crystal & symmetry & system & method & remark & result \\
\hline
La$_{6}$RuRh$_{2}$Ir & R3, #146 & - & r2SCAN & - & bulk resistivity times mean free path along the axis where the product is largest 32.3 ×10⁻¹⁶ Ω m² \\
KAg$_{2}$SbSe$_{4}$ & I-42m, #121 & - & r2SCAN+rVV10 & - & energy above the convex hull 31 meV atom⁻¹; atomization energy per atom 3.04 eV per atom; theoretical density 5.16 g/cm³; energy of formation including the spin-orbit interaction -0.425 eV per atom \\
(01-12)-oriented CoPtF$_{6}$ surface & R-3, #148 & outermost layer F, subsurface 2 F, from the bulk band edges & r2SCAN+U & - & VBM depth below vacuum 8.60 eV \\
Fr$_{2}$RbFeF$_{6}$ & Fm-3m, #225 & - & r2SCAN+U & - & EFG tensor eigenvalue V$_{zz}$ for Fr 0.00 ×10²¹ V/m²; EFG tensor eigenvalue V$_{zz}$ for Rb 0.00 ×10²¹ V/m²; EFG tensor eigenvalue V$_{zz}$ for Fe 0.00 ×10²¹ V/m²; EFG tensor eigenvalue V$_{zz}$ for F 5.63 ×10²¹ V/m²; quadrupole asymmetry parameter for fluorine 0.00 \\
CuAu-type In$_{0.5}$Ga$_{0.5}$P & - & Mg substituting for In, Δμ at the growth limit of lowest defect ΔH$_{f}$ & r2SCAN with HSE06 band edges & - & charge-state 0 formation energy (E$_{F}$ at the VB maximum) 1.18 eV; charge-state -1 formation energy (E$_{F}$ at the VB maximum) 1.21 eV \\
Sr$_{2}$InIO$_{6}$ & C2/m, #12 & - & r2SCAN & - & calculated band gap 1.42 eV \\
La2RhCu3 & Pmm2 & - & r2SCAN & - & imaginary part of the dielectric constant due to interband transitions at 3 eV 12; imaginary part of the dielectric constant due to interband transitions at 5 eV 5.1 \\
stillwellite-type BaBPO$_{5}$ & - & mobile electrons & r2SCAN + SOC & - & thermoelectric power at 300 K and a carrier density of 1e+18 cm⁻³ -402 μV/K; thermoelectric power at 300 K and a carrier density of 1e+19 cm⁻³ -212 μV/K; thermoelectric power at 300 K and a carrier density of 1e+20 cm⁻³ -68 μV/K \\
LaRuZn$_{2}$ & Pnma, #62 & - & r2SCAN & - & unscreened plasma energy of the conduction electrons 2.64 eV; lowest of the three principal unscreened plasma energies 1.58 eV; lowest plasmon energy 13.07 eV; solar absorptance α$_{s}$ (opaque) 46 %; visible transmittance T$_{vis}$ at a film thickness of 10 nm 21 %; hyperbolic window width 0.00 eV \\
TaNi$_{3}$/InGaP$_{2}$ (001) stack & - & - & r2SCAN & - & interface energy 0.64 J m-2 \\
Pd$_{3}$AgB & Pm-3m, #221 & - & r2SCAN & - & real part of the dielectric function at 633 nm -8.9; imaginary part of the relative permittivity at 633 nm 32 \\
ordered Rb$_{0.5}$Na$_{0.5}$FeI$_{4}$ & P-3, #147 & - & r2SCAN+U+rVV10 & - & energy above the convex hull 61 meV atom⁻¹; theoretical density 4.23 g/cm³; energy of formation including the spin-orbit interaction -0.691 eV per atom \\
BaLaAu$_{4}$ & P6/mmm, #191 & - & r2SCAN & - & atomic volume 26.5 Å3/atom \\
CoVO$_{4}$ & C2/m, #12 & - & r2SCAN+U & without LO-TO splitting & highest-frequency Γ mode without LO–TO splitting 984 cm^-1 \\
ZnGeF$_{6}$ & P-31c, #163 & - & r2SCAN & - & m$_{e}$* (∥ ab) 0.54 m0; electron effective mass along [001] 0.48 m0 \\
C$_{12}$H$_{12}$FNO$_{3}$ & P-1, #2 & - & r2SCAN & - & E$_{g}$ (r2SCAN, no SOC) 2.53 eV \\
Ti$_{2}$FeCu & Fm-3m, #225 & - & r2SCAN + SOC & - & Ti orbital moment for magnetization along the a axis -0.009 μB; Fe orbital moment for magnetization along the a axis 0.024 μB; Cu orbital moment for magnetization along the a axis 0.003 μB \\
Y3IrAl3Si2 & P-62m & - & r2SCAN & - & occupation n_3p per Si atom 3.1; normalized first moment of the occupied Si 3p projected density of states about E$_{F}$ -3.01 eV \\
RaCaMgBi$_{2}$ & Cmc2$_{1}$, #36 & - & r2SCAN+rVV10 & - & atomic volume 35.9 Å3/atom \\
Pm-3m FeNi3(100) on Pnnm OsSb2(101) & - & - & r2SCAN+rVV10 & - & d$_{min}$ (film–substrate) 2.43 angstrom; interface dipole potential 0.43 eV \\
GaAl2As2Bi & Cm & - & evGW0@r2SCAN & - & calculated band gap 1.15 eV \\
Ta2Co2Au & P4/mbm & - & r2SCAN & - & atomic volume 14.6 Å3/atom \\
Ba$_{3}$NiSb$_{2}$O$_{9}$ & P-3m1, #164 & - & r2SCAN+U & - & m* of holes parallel to the (001) plane 1.8 m0; hole effective mass along the c axis 9.0 m0 \\
ordered Sn$_{0.25}$Ge$_{0.75}$Te & Pmn2$_{1}$, #31 & - & r2SCAN+rVV10 & - & E$_{f}$ -0.08 eV per atom \\